Calculated properties

According to GGA-PBEsol, the (110) surface of VRhNiZn (P4mm) (5.7 Å film) has a surface energy σ of 2.31 J/m².

At the r²SCAN level, Pu₃BaK₂O₁₂ (P1̄) shows a volume per atom of 17.5 A^3/atom.